Task: estimate the DFT-r2SCAN result for NdMnSbO [P4/nmm].
Answer: unit-cell volume 167.4 Å³ and number of atoms in the cell 8

Task: estimate the SCAN result for PtPdSi [F-43m].
Answer: unit-cell volume 179.4 Å³ and number of atoms in the cell 12

Q: What does PW91 give for NiSi (nickel silicide) [Pmmn]?
A: The unit-cell volume (Z = 2) is 46.84 Å³.

Q: What does DFT-r2SCAN give for Ni6IrZn3 intermetallic [P21/m]?
A: The unit-cell volume is 230.6 Å³, the number of atoms in the cell is 20 and the volume per atom is 11.53 Å³.

Q: What does DFT (LDA) give for Ta3Ge (tantalum germanide) [Pm-3m]?
A: The unit-cell volume is 65.89 Å³, the number of formula units Z is 1 and the volume per atom is 16.47 Å³.

Task: estimate the rev-vdW-DF2 result for Ti3SnS8 (titanium tin sulfide) [P-4m2].
Answer: unit-cell volume 233.8 Å³ and number of atoms in the cell 12

Task: estimate the DFT-r2SCAN result for Sc3Ir2Sn intermetallic [P4/mmm].
Answer: unit-cell volume 112.8 Å³ and number of formula units Z 1

Q: What does DFT-PBE give for Nb [Im-3m]?
A: The unit-cell volume is 36.19 Å³ and the number of atoms in the cell is 2.